DFT results

Within r2SCAN+rVV10, Ca₂InSbAs (P2₁/m) is found to have a small-sphere absorption in water over the 400–700 nm range of 21 μm²/μm³ and a small-sphere absorption in water over the 700–1350 nm range of 5.6 μm²/μm³.
Within DFT (r2SCAN), LaZnSnH (P4/nmm) is found to have a small-sphere absorption in water over the 400–700 nm range of 11 μm²/μm³ and a small-sphere absorption in water over the 700–1350 nm range of 4.3 μm²/μm³.
Co4Ga3Al (P4/mmm) was studied in DFT (r2SCAN), where its small-sphere absorption in water over the 400–700 nm range equals 19 μm²/μm³ and its small-sphere absorption in water over the 700–1350 nm range equals 6.7 μm²/μm³.
Sr2Pd4ZnIn3 (P-4m2) was studied in DFT (r2SCAN), where its small-sphere absorption in water over the 400–700 nm range equals 35 μm²/μm³ and its small-sphere absorption in water over the 700–1350 nm range equals 4.3 μm²/μm³.
CuAg₂ZnGa (Imm2) was studied in DFT (r2SCAN), where its small-sphere absorption in water over the 400–700 nm range equals 15 μm²/μm³ and its small-sphere absorption in water over the 700–1350 nm range equals 3.2 μm²/μm³.
YNiRuGe₂ (I4̄m2) was studied in DFT (r2SCAN), where its small-sphere absorption in water over the 400–700 nm range equals 18 μm²/μm³ and its small-sphere absorption in water over the 700–1350 nm range equals 6.0 μm²/μm³.
Within r2SCAN+rVV10, Ba₂NiRhBi₄ (Amm2) is found to have a small-sphere absorption in water over the 400–700 nm range of 20 μm²/μm³ and a small-sphere absorption in water over the 700–1350 nm range of 7.6 μm²/μm³.
Hf₃AuN (Cmcm) was studied in DFT (r2SCAN), where its small-sphere absorption in water over the 400–700 nm range equals 17 μm²/μm³ and its small-sphere absorption in water over the 700–1350 nm range equals 5.9 μm²/μm³.
Within DFT (r2SCAN), Pt2Ga5 (C2/c) is found to have a small-sphere absorption in water over the 400–700 nm range of 10 μm²/μm³ and a small-sphere absorption in water over the 700–1350 nm range of 3.3 μm²/μm³.
Ca2RhSn8 (P4/mmm) was studied in DFT (r2SCAN), where its small-sphere absorption in water over the 400–700 nm range equals 12 μm²/μm³ and its small-sphere absorption in water over the 700–1350 nm range equals 2.4 μm²/μm³.
Within DFT (r2SCAN), MgRh₆Sb₄ (P6̄m2) is found to have a small-sphere absorption in water over the 400–700 nm range of 14 μm²/μm³ and a small-sphere absorption in water over the 700–1350 nm range of 5.5 μm²/μm³.
Y4RhIr2 (R-3m) was studied in DFT (r2SCAN), where its small-sphere absorption in water over the 400–700 nm range equals 21 μm²/μm³ and its small-sphere absorption in water over the 700–1350 nm range equals 5.5 μm²/μm³.
Hf2TiIn (P4/mmm) was studied in DFT (r2SCAN), where its small-sphere absorption in water over the 400–700 nm range equals 12 μm²/μm³ and its small-sphere absorption in water over the 700–1350 nm range equals 4.7 μm²/μm³.
vanadium dioxide(B) was studied in r2SCAN+U, where its small-sphere absorption in water over the 400–700 nm range equals 8.3 μm²/μm³ and its small-sphere absorption in water over the 700–1350 nm range equals 7.8 μm²/μm³.
RhPtCu (P3m1) was studied in DFT (r2SCAN), where its small-sphere absorption in water over the 400–700 nm range equals 12 μm²/μm³ and its small-sphere absorption in water over the 700–1350 nm range equals 2.4 μm²/μm³.
HfNi₂P₂ (P3̄m1) was studied in DFT (r2SCAN), where its small-sphere absorption in water over the 400–700 nm range equals 15 μm²/μm³ and its small-sphere absorption in water over the 700–1350 nm range equals 9.1 μm²/μm³.
Within DFT (r2SCAN), Sc2InAl (Cmmm) is found to have a small-sphere absorption in water over the 400–700 nm range of 15 μm²/μm³ and a small-sphere absorption in water over the 700–1350 nm range of 6.9 μm²/μm³.
Within DFT (r2SCAN), PdPtAgB (R3m) is found to have a small-sphere absorption in water over the 400–700 nm range of 22 μm²/μm³ and a small-sphere absorption in water over the 700–1350 nm range of 5.2 μm²/μm³.
V₂AuC (R3̄m) was studied in DFT (r2SCAN), where its small-sphere absorption in water over the 400–700 nm range equals 15 μm²/μm³ and its small-sphere absorption in water over the 700–1350 nm range equals 4.5 μm²/μm³.
Within DFT (r2SCAN), Ni2IrSi (Fmmm) is found to have a small-sphere absorption in water over the 400–700 nm range of 12 μm²/μm³ and a small-sphere absorption in water over the 700–1350 nm range of 3.8 μm²/μm³.
Within DFT (r2SCAN), InRh₅S₈ (F4̄3m) is found to have a small-sphere absorption in water over the 400–700 nm range of 13 μm²/μm³ and a small-sphere absorption in water over the 700–1350 nm range of 3.2 μm²/μm³.
Ba5P9 (Fdd2) was studied in r2SCAN+rVV10, where its small-sphere absorption in water over the 400–700 nm range equals 7.4 μm²/μm³ and its small-sphere absorption in water over the 700–1350 nm range equals 2.8 μm²/μm³.
W₂Ni₅Ir₂ (P1̄) was studied in DFT (r2SCAN), where its small-sphere absorption in water over the 400–700 nm range equals 8.7 μm²/μm³ and its small-sphere absorption in water over the 700–1350 nm range equals 3.4 μm²/μm³.
Within DFT (r2SCAN), ZrPd₈Ga₂ (C2/m) is found to have a small-sphere absorption in water over the 400–700 nm range of 14 μm²/μm³ and a small-sphere absorption in water over the 700–1350 nm range of 5.2 μm²/μm³.